Within MACE-MPA-0 (machine-learned potential), Sr4AlGa3Si4H4 in P3m1 is found to have a unit cell volume of 300.5 Å³ and a number of formula units Z of 1. Within r2SCAN+rVV10, CsK₂Au₃P₂ in R-3m is found to have a unit cell volume (hexagonal axes) of 651.1 Å³ and a number of formula units Z of 3. GeSn₄C in Cm was studied in r2SCAN, where its unit cell volume (Z = 2) equals 308.9 Å³ and its volume per atom equals 25.74 Å³. GeTe2 in P41212 was studied in r2SCAN, where its unit cell volume equals 421.1 Å³ and its number of atoms in the cell equals 12. NbNiSi in F-43m was studied in PET-OMat-S (machine-learned potential), where its unit cell volume (Z = 4) equals 182.6 Å³ and its volume per atom equals 15.22 Å³. SrHfSb in I4/mmm was studied in MACE-MPA-0 (machine-learned potential), where its unit cell volume (Z = 4) equals 348.9 Å³ and its volume per atom equals 29.08 Å³. Li₄Sc₃InTe₈ in C2/m was studied in PET-OMat-S (machine-learned potential), where its unit cell volume equals 842.7 Å³, its number of atoms in the cell equals 32 and its volume per atom equals 26.34 Å³. Ag₂InGaS₄ in I-4 was studied in PET-OMat-S (machine-learned potential), where its unit cell volume equals 378.2 Å³ and its number of formula units Z equals 2. IrPd₄Zn₅ in P4/mmm was studied in r2SCAN, where its unit cell volume equals 138.9 Å³ and its number of formula units Z equals 1. Heusler Mn₂VAl was studied in B3LYP, where its unit cell volume equals 240.6 Å³, its number of atoms in the cell equals 16 and its volume per atom equals 15.04 Å³. CdMgO₂ in P4/mmm was studied in LDA, where its unit cell volume equals 44.47 Å³ and its number of formula units Z equals 1. RbLiGeF₆ in P312 was studied in r2SCAN, where its unit cell volume (9 atoms) equals 138.7 Å³ and its volume per atom equals 15.41 Å³. Within PBEsol, antiperovskite Ca₃GeN is found to have a unit cell volume of 107.5 Å³ and a number of atoms in the cell of 5. Within MACE-MPA-0 (machine-learned potential), NbCo₂Cu in P3m1 is found to have a unit cell volume of 53.30 Å³ and a number of atoms in the cell of 4. Within HSE06, Y₄ZrN₅ in I4/m is found to have a unit cell volume of 276.9 Å³ and a number of formula units Z of 2. RuAl₂ in Cmcm was studied in PET-OMAD-S (machine-learned potential), where its unit cell volume (12 atoms) equals 163.7 Å³. KPr(SO₄)₂ in P-1 was studied in r2SCAN, where its unit cell volume equals 320.2 Å³ and its number of atoms in the cell equals 24. rhenium tetrafluoride (ReF₄) in Cmce was studied in r2SCAN, where its unit cell volume (20 atoms) equals 259.6 Å³. VNiGa in P-62m was studied in r2SCAN, where its unit cell volume (Z = 3) equals 114.8 Å³. Rh3MgIn2 in P-3m1 was studied in PET-OMAD-S (machine-learned potential), where its unit cell volume equals 94.14 Å³ and its number of formula units Z equals 1. Ag3AuIn2Ga2Te8 in P-4 was studied in r2SCAN+rVV10, where its unit cell volume (Z = 1) equals 505.4 Å³. indium phosphide (InP) in P4₂/mnm was studied in SCAN+rVV10, where its unit cell volume equals 213.6 Å³, its number of atoms in the cell equals 8 and its volume per atom equals 26.70 Å³. Within MACE-MPA-0 (machine-learned potential), LaFe₂P₂ in I4/mmm is found to have a unit cell volume of 156.3 Å³, a number of formula units Z of 2 and a volume per atom of 15.63 Å³. Within r2SCAN, Y2Ni2I in P63/mmc is found to have a unit cell volume (10 atoms) of 231.6 Å³. Within N12, cesium hexachloroplumbate(IV) (Cs₂PbCl₆) in P-3m1 is found to have a unit cell volume of 321.6 Å³ and a number of atoms in the cell of 9. Within r2SCAN+rVV10, Y₈As₄S₃ in C2/m is found to have a unit cell volume (30 atoms) of 721.5 Å³. Within rev-vdW-DF2, Nb₂CSTe in P3m1 is found to have a unit cell volume of 88.15 Å³ and a number of atoms in the cell of 5. Ga₂Al₃As₄N in R3m was studied in GFN1-xTB (tight binding), where its unit cell volume (hexagonal axes, Z = 3) equals 614.8 Å³ and its volume per atom equals 20.49 Å³. TaCo₃Zn₂ in P4/mmm was studied in HSEsol (remark: doubtful: the cell isn't fully relaxed), where its unit cell volume (6 atoms) equals 80.21 Å³. Within CHGNet 0.3.0 (machine-learned potential), CrBi4Te7 in C2/m is found to have a unit cell volume (Z = 2) of 789.7 Å³. Mg₂PbZnS₄ in Pm was studied in r2SCAN, where its unit cell volume (8 atoms) equals 189.9 Å³. Within r2SCAN, Rb4IrO5 in I4 is found to have a unit cell volume of 398.2 Å³ and a number of formula units Z of 2.